formula	symmetry	case	theory	remark	result
magnesium dititanate (MgTi2O5)	C2/c	p-type transport	HSE06 + SOC	-	Seebeck coefficient at 600 K (doping 1e+18 per cm³) 788 μV/K; Seebeck coefficient at 600 K (doping 1e+19 per cm³) 589 μV/K; Seebeck coefficient at 600 K (doping 1e+20 per cm³) 392 μV/K; Seebeck coefficient at 600 K (doping 1e+21 per cm³) 204 μV/K
Na2AlO4H4Cl	P4/nmm	p-type transport	r2SCAN + SOC	-	Seebeck coefficient at 600 K (doping 1e+18 per cm³) 764 μV/K; Seebeck coefficient at 600 K (doping 1e+19 per cm³) 566 μV/K; Seebeck coefficient at 600 K (doping 1e+20 per cm³) 368 μV/K; Seebeck coefficient at 600 K (doping 1e+21 per cm³) 169 μV/K
SnPtSe4	C2/m	p-type transport	HSE06 + SOC	-	Seebeck coefficient at 600 K (doping 1e+18 per cm³) 489 μV/K; Seebeck coefficient at 600 K (doping 1e+19 per cm³) 295 μV/K; Seebeck coefficient at 600 K (doping 1e+20 per cm³) 131 μV/K; Seebeck coefficient at 600 K (doping 1e+21 per cm³) 51 μV/K
thallium fluoroberyllate (Tl2BeF4)	Pnma	p-type transport	r2SCAN + SOC	The holes are so heavy that they may hop rather than move in bands, which the calculation assumes	Seebeck coefficient at 600 K (doping 1e+18 per cm³) 837 μV/K; Seebeck coefficient at 600 K (doping 1e+19 per cm³) 638 μV/K; Seebeck coefficient at 600 K (doping 1e+20 per cm³) 440 μV/K; Seebeck coefficient at 600 K (doping 1e+21 per cm³) 240 μV/K
Bi2Ba5O2	P4/mmm	negative charge carriers (e⁻)	HSE06 + SOC	-	Seebeck coefficient at 600 K (doping 1e+18 per cm³) -73 μV/K; Seebeck coefficient at 600 K (doping 1e+19 per cm³) -206 μV/K; Seebeck coefficient at 600 K (doping 1e+20 per cm³) -84 μV/K
AlTlSiO4	Pnma	p-type transport	r2SCAN + SOC	-	Seebeck coefficient at 600 K (doping 1e+18 per cm³) 821 μV/K; Seebeck coefficient at 600 K (doping 1e+19 per cm³) 622 μV/K; Seebeck coefficient at 600 K (doping 1e+20 per cm³) 424 μV/K; Seebeck coefficient at 600 K (doping 1e+21 per cm³) 226 μV/K
Al2Si2O7	C2/m	p-type transport	HSE06 + SOC	-	Seebeck coefficient at 600 K (doping 1e+18 per cm³) 843 μV/K; Seebeck coefficient at 600 K (doping 1e+19 per cm³) 645 μV/K; Seebeck coefficient at 600 K (doping 1e+20 per cm³) 447 μV/K; Seebeck coefficient at 600 K (doping 1e+21 per cm³) 250 μV/K
ZnCd2Se2S	Cmc2_1	negative charge carriers (e⁻)	HSE06 + SOC	-	Seebeck coefficient at 600 K (doping 1e+18 per cm³) -336 μV/K; Seebeck coefficient at 600 K (doping 1e+19 per cm³) -155 μV/K; Seebeck coefficient at 600 K (doping 1e+20 per cm³) -47 μV/K
TiFeCoAl	F-43m	holes	r2SCAN + SOC	The undoped crystal's own electrons and holes change the coefficient by 10 μV/K or more up to 10¹⁹ per cm³ at 600 K and up to 10²⁰ at 900 K, and the second set's often at heavier doping and lower temperature too. Those values hang on the gap, and on giving electrons and holes the same relaxation time. HSE06 gives these bands a gap of 1.43 eV	Seebeck coefficient at 600 K (doping 1e+18 per cm³) 92 μV/K; Seebeck coefficient at 600 K (doping 1e+19 per cm³) 286 μV/K; Seebeck coefficient at 600 K (doping 1e+20 per cm³) 225 μV/K; Seebeck coefficient at 600 K (doping 1e+21 per cm³) 85 μV/K
BaCu2P2S6	P-1	holes	r2SCAN + SOC	-	Seebeck coefficient at 600 K (doping 1e+18 per cm³) 740 μV/K; Seebeck coefficient at 600 K (doping 1e+19 per cm³) 542 μV/K; Seebeck coefficient at 600 K (doping 1e+20 per cm³) 344 μV/K; Seebeck coefficient at 600 K (doping 1e+21 per cm³) 150 μV/K
C6H12Li2O12S2	P-1	holes	r2SCAN + SOC	The holes are so heavy that they may hop rather than move in bands, which the calculation assumes	Seebeck coefficient at 600 K (doping 1e+18 per cm³) 758 μV/K; Seebeck coefficient at 600 K (doping 1e+19 per cm³) 560 μV/K; Seebeck coefficient at 600 K (doping 1e+20 per cm³) 360 μV/K; Seebeck coefficient at 600 K (doping 1e+21 per cm³) 150 μV/K
ScSiSe3	R-3	p-type transport	HSE06 + SOC	-	Seebeck coefficient at 600 K (doping 1e+18 per cm³) 757 μV/K; Seebeck coefficient at 600 K (doping 1e+19 per cm³) 558 μV/K; Seebeck coefficient at 600 K (doping 1e+20 per cm³) 360 μV/K; Seebeck coefficient at 600 K (doping 1e+21 per cm³) 165 μV/K